DFT results

trigonal In2NP (P3m1), ordered, space group P3m1, 50% unlike pairs
functional: PET-OMat-S (machine-learned potential)
volume: 21.0 Å³/atom

monoclinic Mg6Se5S (C2/m), vanadium substituting for Mg, 4i site, fractional coordinates 0.26, 0, 0.75, growth regime where this defect forms most readily
functional: r2SCAN with HSE06 band edges
formation energy for EF in the middle of the band gap: 0.36 eV

MnNi2Zn2 (C2/m)
functional: r2SCAN meta-GGA
imaginary part of the dielectric constant due to interband transitions at 3 eV: 12
imaginary part of the dielectric constant due to interband transitions at 5 eV: 6.2

chalcopyrite CuBSe2
functional: HSEsol
volume: 16.5 Å³/atom

orthorhombic TiGe (Pnma)
functional: r2SCAN meta-GGA
magnetic moment: 0.00 μB per atom

monoclinic Pb16Sr5Ba3 (Pm), using the Ba3Sr5Sn16 cell parameters
functional: r2SCAN meta-GGA
DOS near EF (about ±0.4 eV): 0.423 states/eV per atom

cubic AlCu2Pd (F-43m)
functional: GGA-PBEsol
lowest optical phonon frequency at Γ (imaginary shown as negative): 147.2 cm-1

hexagonal Ga4MgSr (P6/mmm)
functional: GGA-PBEsol
ΔEf: -0.34 eV per atom

rhombohedral PtNaCsH2 (R3m)
functional: GGA-PBEsol
ΔEf: -0.20 eV per atom

2H-molybdenum sulfide selenide (P6_3mc)
functional: r2SCAN+rVV10
conduction-band effective mass parallel to the ab plane: 0.67 m0
electron effective mass along c: 0.59 m0

trigonal Cs3As2Cl9 (P-3m1), neutral vacant Cs site (Vac_Cs) (site 1 of 2), supercell of 28 atoms
functional: r2SCAN meta-GGA
average outward displacement of the defect's nearest neighbors: -0.029 angstrom
largest displacement magnitude among host-lattice atoms: 0.128 angstrom

monoclinic Sn2Ge3 (C2/m)
functional: r2SCAN+rVV10
DOS near EF (about ±0.4 eV): 0.044 states/eV per atom